{"compound": "orthorhombic Rh3Pd3Zn3InGa2", "space_group": "Cmm2", "method": "r2SCAN+SOC", "unit cell volume (Z = 2) [Å³]": 342.7, "volume per atom [Å³]": 14.28}
{"compound": "monoclinic SrY2S4", "space_group": "P2/m", "method": "PET-MAD-S 1.6+D3(BJ) (machine-learned potential)", "volume of the conventional unit cell (7 atoms) [Å³]": 187.2, "volume per atom [Å³]": 26.75}
{"compound": "rhombohedral LiNi5Si2", "space_group": "R-3m", "method": "r2SCAN", "volume of the conventional unit cell (hexagonal axes, 24 atoms) [Å³]": 248.9, "volume per atom [Å³]": 10.37}
{"compound": "tetragonal NiPdGe", "space_group": "P4/nmm", "method": "r2SCAN", "volume of the unit cell [Å³]": 80.94, "number of formula units Z": 2}
{"compound": "SnPbS2", "space_group": "P4/mmm", "method": "PET-OMat-S (machine-learned potential)", "unit-cell volume [Å³]": 104.3, "number of formula units Z": 1}
{"compound": "monoclinic ScAlO3", "space_group": "P21/m", "method": "GAM", "cell volume [Å³]": 122.2, "number of atoms in the cell": 10}
{"compound": "monoclinic Mo10AlSn", "space_group": "C2/m", "method": "r2SCAN+D3(BJ)-ATM", "unit cell volume (24 atoms) [Å³]": 378.1}
{"compound": "MoSi2-type Zr2Pd", "space_group": "I4/mmm", "method": "r2SCAN+rVV10", "cell volume [Å³]": 118.9, "number of formula units Z": 2}
{"compound": "monoclinic MgNiCo2O4", "space_group": "C2/m", "method": "r2SCAN+U", "cell volume V (16 atoms) [Å³]": 151.0}
{"compound": "tetragonal GdSF", "space_group": "P4/nmm", "method": "PBE", "unit cell volume (Z = 2) [Å³]": 102.5}
{"compound": "trigonal BiSbPI", "space_group": "P3m1", "method": "PBE+D3(BJ)", "unit cell volume [Å³]": 346.3, "number of atoms in the cell": 12}
{"compound": "TaMo4Se10", "space_group": "P1", "method": "r2SCAN+rVV10", "unit cell volume (15 atoms) [Å³]": 310.7}
{"compound": "monoclinic KCe2NbO6", "space_group": "C2/m", "method": "r2SCAN+U", "unit cell volume [Å³]": 616.8, "number of atoms in the cell": 40}
{"compound": "CsZnTlH4", "space_group": "I4mm", "method": "HSE06", "conventional cell volume [Å³]": 247.4, "number of formula units Z": 2}
{"compound": "hexagonal KGaSi", "space_group": "P63/mmc", "method": "HSE06", "unit cell volume (6 atoms) [Å³]": 164.6}
{"compound": "monoclinic ordered In0.5Al1.5S3", "space_group": "Cm", "method": "MACE-MPA-0 (machine-learned potential)", "cell volume V (20 atoms) [Å³]": 411.7}